Computed values

With derived from G₀W₀@HSE06, we obtain for BaLa2PtO5 (space group P4/mbm) a widening of HSE06's gap by G0W0 of 0.58 eV.